According to HSEsol, hexagonal Br₉Cs₃W₂ (P6₃/mmc, #194) has a total spin moment of 0.00 μB/formula unit. At the r2SCAN+rVV10 level, orthorhombic GeHf₂NiTe₅ (Cmcm, #63) shows a total spin moment of 0.00 μB/formula unit. At the r²SCAN level, BaIr2P2 (C2/c) shows a total spin moment of 0.00 μB per formula unit. At the r²SCAN level, triclinic K₃LiMo₃Se₅ (P1̄, #2) shows a magnetic moment of 0.00 μB/formula unit. At the r²SCAN level, tetragonal gold monobromide (P4₂/ncm, #138) shows a magnetic moment of 0.00 μB/formula unit. At the GGA-PBEsol level, trigonal AsGe₉ (P3m1, #156) shows a total spin moment per formula unit of 0.00 μB. At the r²SCAN level, hexagonal CoRh (P6̄m2, #187) shows a net moment per formula unit of 2.69 μB. At the r2SCAN+rVV10 level, tetragonal CoCsO₂ (P4/nmm, #129) (remark: not the ground state; doubtful: it relaxed to a cell whose proportions differ from the given one's by over 8%) shows a magnetic moment per formula unit of 4.0 μB. At the r²SCAN level, orthorhombic FNpO (Pmmn, #59) shows a magnetic moment of 0.00 μB/formula unit. According to r2SCAN+U, V3Re2F15 (C2) has a magnetic moment of 2.0 μB/formula unit. According to r²SCAN, orthorhombic Eu₂O₇Ta₂ (Cmcm, #63) has a magnetic moment of 13.79 μB per formula unit. According to PBEsol+SOC, Sr3FeO (Pm-3m) (remark: another spin order may be lower) has a net magnetic moment of 2.30 μB per formula unit. At the GGA-PBEsol level, monoclinic As₃BiCe₂Li₆ (Cm, #8) (remark: another spin order may be lower) shows a magnetic moment of 1.89 μB per formula unit. At the r²SCAN level, triclinic CrCs₂Ge₃O₉ (P1̄, #2) (remark: another spin order may be lower) shows a total spin moment of 2.00 μB per formula unit. According to r2SCAN+U, NaCu2UI8 (P-1) has a total spin moment of 0.00 μB/formula unit. According to r²SCAN, SrFeO2 (Cmcm) has a total spin moment per formula unit of 0.00 μB.